Crystal; Space group; Theory; μ0M [T]; Spin polarization at the Fermi level [%]
MgNi₄Au; #216; r²SCAN; 0.27; -48
Fe₄Pd₃Pt₂; #12; r²SCAN; 1.34; -68